Calculated properties

Rh$_7$Mg (space group Fm$\bar{3}$m, cubic)
functional: DFT-r2SCAN
volume of the conventional unit cell (32 atoms): 443.5 Å³

Nb$_2$LiKO$_6$ (space group R3, rhombohedral)
functional: DFT-PBE
volume of the conventional unit cell (hexagonal axes): 391.8 Å³
number of formula units Z: 3